Simulation summary

Task: estimate the r2SCAN+rVV10 result for ReP2H8Br6 (space group No. 225).
Answer: sizes of spin moments (with spin-orbit coupling, Re) 1.93 μB

Q: What does r²SCAN give for Ca4SbAsO (space group No. 107)?
A: The highest polar longitudinal frequency is 422 cm-1.

Q: What does r²SCAN give for SrPbLa2Ni2Ru2O12 (space group No. 2)?
A: The volume is 12.2 Å³ per atom.

Task: estimate the r2SCAN with HSE06 band edges result for a F-on-O substitution (F_O) in 3R-AgInO2 (host decomposition products as atomic reservoirs) (remark: further charges may be stable).
Answer: formation energy with Fermi level in mid gap 0.62 eV